LaSnO [P4/nmm] was studied in r2SCAN+rVV10, where its density equals 6.55 g/cm³, its energy above competing phases equals -52 meV/atom, its cohesive energy equals 5.92 eV/atom and its states at Fermi level equals 0.20 per eV per atom.
Within r2SCAN+rVV10, CsTlRuO4 [I-4] is found to have a quadrupole coupling size (O) of 5.62 MHz and a highest NQR line (O) of 1.68 MHz.
FeTiF6 [P-1] was studied in r2SCAN+U, where its distance to the next valence band of its spin equals 2.07 eV.
Within HSE06, Ce2Cu2O2TeS [Imma] is found to have a largest spin moment on one atom of 0.964 μB.
W2MoCo3 [Pmm2] (-2.4% equibiaxial strain in (010)) was studied in r²SCAN, where its longest distance from Mo to its first shell of neighbours equals 2.858 Å and its strain normal to the (010) plane equals 3.550 %.
A (0001)-oriented surface of BaPb2(CO3)2F2 [R-3m] (Pb termination above CO3, from the bulk band edges) was studied in HSE06, where its surface ionization energy equals 5.95 eV.
Within HSE06, LaCuN [P42/mmc] is found to have a computed band gap of 0.00 eV.
Within r²SCAN, Mg3PdAg2 [P4/mmm] is found to have a width of hyperbolic range of 0.00 eV and a mean interband ε2 from 800 to 2500 nm of 22.
Within r2SCAN+rVV10, Pb2PdCl6 [P21/c] (at 300 K) is found to have a median free path (heat carriers) of 14 nm, a median speed (heat carriers) of 1.4 km/s and a median lifetime (heat carriers) of 8.4 ps.
LiMnTiF6 [P321] was studied in r2SCAN+U, where its nearest neighbours (Ti–F) equals 1.96 Å, its nearest neighbours (Li–F) equals 2.00 Å and its nearest neighbours (Mn–F) equals 2.10 Å.
Within r²SCAN, In3Ga2PAs4 [Cm] is found to have an electron effective mass of 0.03 electron masses.
AgCu2Al3In [Amm2] was studied in PBEsol, where its volume equals 15.8 Å³ per atom.